First-principles data

MgVO(PO4)F2 (Aea2)
functional: r²SCAN
magnetic moment: 0.00 μB per formula unit